L12 NbZn3 [Pm-3m], (110) surface, ending in NbZn over 2 Zn and, on the other side, ending in 2 Zn over NbZn by DFT-r2SCAN → mean surface energy 2.27 J/m², mean tensile surface stress averaged over directions 0.9 N/m